Computed values

1. Na3SbO3 [I-43m, cubic], C-for-O substitution (C_O): HSE06 (+2/+3) triple donor level above the valence band 0.52 eV, (+2/+3) triple donor level below the conduction band 3.56 eV, (+1/+2) double donor level above the valence band 0.88 eV, (+1/+2) double donor level below the conduction band 3.21 eV, (0/+1) donor level above the valence band 2.13 eV, (0/+1) donor level below the conduction band 1.95 eV
2. Si2ON2 [Cmc21], Mo on Si's site: DD-RSH-CAM emission FWHM at room temperature for electron capture in charge state +1 0.81 eV
3. RbYTe2 [P63/mmc, hexagonal]: r2SCAN+rVV10 calculated lowest direct bandgap 2.47 eV, calculated band gap with SOC 1.37 eV
4. Nb3Mo3Si2 [R32, rhombohedral]: r²SCAN Nb-site Vzz 6.95 ×10²¹ V/m², Nb quadrupolar asymmetry parameter ηQ 0.04, absolute value of eQV_zz/h at the niobium nucleus 53.8 MHz, highest pure quadrupole resonance frequency of niobium 8.97 MHz, Mo-site Vzz 10.5 ×10²¹ V/m², Mo quadrupolar asymmetry parameter ηQ 0.02